We ran r²SCAN on the (20-21) surface of ThAuSi (space group P-6m2) and found that its surface formation energy is 1.51 J/m^2.

We ran GGA-PBEsol on the (11-20) surface of HfTiPd4Al2 (space group P-6m2) (6.3 Å film) and found that its surface formation energy is 1.95 J/m^2.

We ran r²SCAN on the NaZn(SO4)F (100) surface (space group C2/c) (top layer O, then O and NaZnSF) and found that its surface formation energy is 0.27 J/m^2.

When the SrPdGa3 (001) surface (space group Cmcm) (top layer half a plane of Ga, then SrPdGa) is calculated with r²SCAN, the surface formation energy is 1.05 J/m^2.

When the (10-17) surface of Y8CN3 (space group R-3m) is calculated with r2SCAN+rVV10, the surface formation energy is 1.65 J/m^2.

When the Cs2Li2GeO4 (001) surface (space group P-1) (top layer Cs, then O) is calculated with r²SCAN, the surface formation energy is 0.32 J/m^2.

When the Ta4Rh5 (100) surface (space group I4/mmm) (top layer half a plane of Ta2Rh, then 2 Rh) is calculated with r²SCAN, the surface formation energy is 2.79 J/m^2.

We ran r²SCAN on the Zr2N (221) surface (space group P4_2/mnm) and found that its surface formation energy is 2.23 J/m^2.

When the (10-2) surface of LiLa2TaO6 (space group P21/c) is calculated with r²SCAN, the surface formation energy is 0.97 J/m^2.

We ran r2SCAN+U+rVV10 on the C4H8K2N4NiO10 (001) surface (space group P2_1/c) (top layer H (out of H2ON), then HO, half a plane of O, half a plane of O, N, K, HON (out of H2ON) and C) and found that its surface formation energy is 0.46 J/m^2.

We ran r²SCAN on the (101) surface of tetragonal SrZrO3 (space group I4/mcm) (ending in half a plane of SrO over O) and found that its surface formation energy is 1.61 J/m^2.

We ran r²SCAN on the ScPtP (100) surface (space group Pnma) (top layer Sc, then Pt) and found that its surface formation energy is 1.60 J/m^2.

When the (011) surface of TiV2C2 (space group Immm) is calculated with r²SCAN, the surface formation energy is 2.75 J/m^2.

When the (100) surface of Y4CS3 (space group I4/mmm) (10.8 Å film) is calculated with r²SCAN, the surface formation energy is 0.70 J/m^2.

We ran N12-SX on the FrCdP (101) surface (space group P4/nmm) (8.0 Å thick film) (remark: doubtful: it includes the strain energy of another functional's geometry) and found that its surface formation energy is 0.37 J/m^2.

When the Sc4Zr2Si3B3Se3 (10-11) surface (space group P-62m) is calculated with r²SCAN, the surface formation energy is 1.42 J/m^2.